Calculated properties

* CuSr2O4 in I4/mmm: r²SCAN magnitude of e²qQ/h at the Cu site 15.7 MHz, highest Cu NQR frequency 7.84 MHz